Calculated properties

Within r²SCANh, tetragonal HfSr2GeO6 (I4/m, tetragonal) is found to have a unit cell volume (20 atoms) of 244.2 Å³.
Within r²SCAN, hexagonal lanthanum palladium indium sulfide La3PdInS7 (P63, hexagonal) is found to have a unit cell volume (24 atoms) of 585.6 Å³ and a volume per atom of 24.40 Å³.
Cs2TiI6 (Fm-3m) was studied in r²SCAN+D3(BJ)-ATM, where its unit cell volume equals 1521 Å³ and its number of formula units Z equals 4.
tetragonal hafnium titanium carbide Hf2TiC3 (I4/mmm, tetragonal) was studied in r²SCAN+rVV10, where its unit cell volume (Z = 2) equals 140.6 Å³.
Within PET-OMAD-S (machine-learned potential), monoclinic indium aluminum gallium arsenide In3Al3Ga2As8 (Pm, monoclinic) is found to have a unit cell volume of 395.7 Å³, a number of atoms in the cell of 16 and a volume per atom of 24.73 Å³.
Within r²SCAN, tetragonal Nb5Cu3 intermetallic (P4/mmm, tetragonal) is found to have a unit cell volume (Z = 1) of 125.2 Å³.
Within r²SCAN+rVV10, RbLuTe2 (P-3m1) is found to have a unit cell volume (4 atoms) of 143.2 Å³ and a volume per atom of 35.79 Å³.
monoclinic cadmium hafnium oxide Cd2HfO4 (C2/m, monoclinic) was studied in AM05, where its unit cell volume (Z = 2) equals 189.6 Å³.
trigonal LiInTe2 (lithium indium ditelluride) (P-3m1, trigonal) was studied in HSE06, where its unit cell volume equals 107.6 Å³, its number of formula units Z equals 1 and its volume per atom equals 26.91 Å³.
Within MACE-MPA-0 (machine-learned potential), orthorhombic Ni6AuCu2Sn3 intermetallic (Immm, orthorhombic) is found to have a unit cell volume (Z = 2) of 332.4 Å³.
monoclinic BaB2O4H2 (C2/m, monoclinic) was studied in r²SCAN, where its unit cell volume equals 221.8 Å³, its number of atoms in the cell equals 18 and its volume per atom equals 12.32 Å³.
tetragonal Cu3Al intermetallic (P4/mmm, tetragonal) was studied in EAM (force field), where its unit cell volume (4 atoms) equals 53.04 Å³.
Within r²SCAN, GdAl2Si2C4 (P-3m1) is found to have a unit cell volume (Z = 1) of 104.5 Å³.
Within PBE, orthorhombic barium iron fluoride BaFeF4 (Cmc21, orthorhombic) is found to have a unit cell volume of 379.9 Å³ and a number of atoms in the cell of 24.
orthorhombic W2O5 (tungsten(V) oxide) (Cmmm, orthorhombic) was studied in optB88-vdW, where its unit cell volume (Z = 2) equals 180.9 Å³.
tetragonal Re2Al intermetallic (I4/mmm, tetragonal) was studied in BEEF-vdW, where its unit cell volume equals 86.82 Å³ and its number of atoms in the cell equals 6.